Calculated properties

cubic IrSbTe (space group P2_13, no. 198) (calculated at 600 K) was studied in r2SCAN, where its cutoff frequency for 50% of the phonon heat transport equals 65 cm⁻¹ and its cutoff frequency for 90% of the phonon heat transport equals 129 cm⁻¹.

orthorhombic InGa14Sn (space group Amm2, no. 38) was studied in r2SCAN, where its mean atoms-in-molecules (AIM) basin volume for In equals 24.0 Å^3, its mean atoms-in-molecules (AIM) basin volume for Ga equals 19.7 Å^3 and its mean atoms-in-molecules (AIM) basin volume for Sn equals 26.2 Å^3.

tetragonal LuNi2B2C (space group I4/mmm, no. 139) was studied in PBE0, where its incompressibility equals 201 GPa.

Sr2GaSbP (space group P21/m) was studied in r2SCAN+rVV10, where its elastic constant C44 equals 18.8 GPa, its elastic constant C55 equals 14.5 GPa, its elastic constant C66 equals 19.1 GPa, its elastic constant C15 equals 5.3 GPa, its elastic constant C25 equals 0.3 GPa and its elastic constant C35 equals -0.9 GPa.

Within r2SCAN+U, orthorhombic MnCrSb2O8 (space group Cmmm, no. 65) is found to have a calculated band gap of 1.33 eV.

Ca substituting for Li (9-fold site) in LiP (space group P21/c) (1 in 32) was studied in r2SCAN, where its ΔE_sub equals 0.30 eV.

An isolated sheet of monoclinic ordered Hf0.5Zr0.5STe (space group P2/m, no. 10) (3-layer) was studied in HISS+SOC, where its calculated band gap equals 0.00 eV.

tetragonal UIr2Si2 (space group I4/mmm, no. 139) was studied in r2SCAN, where its ρ equals 13.64 g/cm3, its energy relative to competing phases equals -98 meV atom⁻¹, its atomization energy per atom equals 6.79 eV/atom and its N(EF) equals 0.38 per eV per atom.

MoS2(0001) (R3m) grown on CdBr2(0001) (P6_3mc) [4H polytype] was studied in r2SCAN+rVV10, where its interfacial work of separation equals 0.25 J m⁻², its minimum distance across the interface d_min equals 3.48 Å and its interfacial dipole equals 0.07 eV.

Experiment gives AlSb (F-43m) a band gap of 1.65 eV (zincblende). cubic AlSb was studied in DD-RSH-CAM, where its calculated band gap equals 1.77 eV.

Within r2SCAN+rVV10, Si20.4Al13.8Ca2.2O63.6 glass (remark: a learned potential made the glass) is found to have a Cahill-Watson-Pohl minimum thermal conductivity at room temperature of 1.1 W/(m·K), a glass-limit thermal conductivity from Cahill's formula for T ≫ ΘD of 1.3 W/(m·K), a longitudinal sound speed cL of 6.13 km s⁻¹ and a transverse sound velocity of 3.59 km s⁻¹.

hexagonal TmMn6Sn6 (space group P6/mmm, no. 191) was studied in r2SCAN (remark: 4f levels left out), where its density of states at the Fermi level with spin-orbit coupling equals 0.52 per eV per atom.

orthorhombic La2Rh (space group Pnma, no. 62) was studied in r2SCAN, where its ħω_p (intraband, unscreened) equals 2.83 eV, its minimum Drude plasma frequency over polarization directions equals 2.69 eV, its lowest plasmon energy equals 10.21 eV, its solar energy absorption of an opaque layer equals 46 %, its daylight transmittance of a 10 nm film equals 24 % and its width of the hyperbolic region equals 0.00 eV.

monoclinic Cs2K2RuO4 (space group C2/m, no. 12) was studied in r2SCAN, where its Cs phonon band center equals 72 cm⁻¹, its K phonon band center equals 132 cm⁻¹, its Ru phonon band center equals 199 cm⁻¹ and its O phonon band center equals 348 cm⁻¹.

Within HSE12+SOC, orthorhombic ordered Cd0.6Zn0.4Se0.4Te0.6 (space group Imm2, no. 44) (-2% equibiaxial strain in (010)) is found to have a calculated Eg (direct) of 1.507 eV, an E_strained − E_unstrained of 6.111 meV atom⁻¹ and a direction-averaged in-plane stress σip (positive for tension) of -1.638 GPa.

triclinic Pt2Cu3Zn6 (space group P1, no. 1) was studied in r2SCAN, where its ħω_p (intraband, unscreened) equals 6.53 eV, its minimum Drude plasma frequency over polarization directions equals 5.99 eV, its lowest plasmon energy equals 12.57 eV, its localised surface plasmon Q factor (−ε1/ε2) for 633 nm light equals 1.2, its solar energy absorption of an opaque layer equals 27 % and its daylight transmittance of a 10 nm film equals 33 %.

Within r2SCAN+U, CaNi2RuO6 (space group R3) is found to have an incompressibility of 153 GPa.

cubic Cr3Pt (space group Pm-3n, no. 223) was studied in r2SCAN, where its phonon free energy Fph(50 K) equals 34 meV atom⁻¹, its phonon free energy Fph(100 K) equals 32 meV atom⁻¹, its phonon free energy Fph(200 K) equals 16 meV atom⁻¹, its phonon free energy Fph(298 K) equals -10 meV atom⁻¹, its phonon free energy Fph(600 K) equals -133 meV atom⁻¹ and its phonon free energy Fph(1000 K) equals -356 meV atom⁻¹.

ZrSeS (space group P3m1) (at 300 K) was studied in r2SCAN+rVV10, where its cubic anharmonicity of the forces at classical thermal amplitudes as a percentage of the harmonic term equals 18, its percentage contribution of four-phonon processes to the scattering of heat-carrying phonons equals 7 and its 100 × κC/(κP + κC) equals 1.

Within PET-OMAD-S (machine-learned potential), hexagonal Ba2CuAu (space group P6_3/mmc, no. 194) is found to have an isotropic shear modulus μ (Hill approximation) of 21.38 GPa, a Young's modulus E in the Hill approximation of 49.17 GPa, a c11 of 47.78 GPa, a c12 of 21.77 GPa, a c13 of -2.55 GPa and a c33 of 82.35 GPa.

Within HSE06 + spin-orbit coupling, mobile holes (h⁺) in tetragonal ordered MgSn0.5Ge0.5P2 (space group I-4, no. 82) is found to have a thermopower S with 1e+18 carriers/cm³ at 900 K of 714 μV/K, a thermopower S with 1e+19 carriers/cm³ at 900 K of 517 μV/K, a thermopower S with 1e+20 carriers/cm³ at 900 K of 323 μV/K and a thermopower S with 1e+21 carriers/cm³ at 900 K of 151 μV/K.

Within SevenNet-0 (machine-learned potential), Nb2VSi2 (space group P4/mbm) is found to have a min. optical phonon freq. at Γ (imag. as negative) of 53.35 cm⁻¹.

Ta3Au on BP(110) was studied in r2SCAN, where its interfacial energy σ equals 0.68 J m⁻².

Sc5As4Se (space group Immm) was studied in r2SCAN, where its total e–ph coupling constant equals 0.15, its relative contribution of the three lowest phonon branches to λ equals 6 %, its superconducting transition temperature equals 0.00 K, its anisotropic Tc equals 0.00 K, its electronic specific heat coefficient γ including electron-phonon enhancement equals 5.6 mJ/(K² mol of formula units) and its N(EF) for both spins equals 0.21 per eV per atom.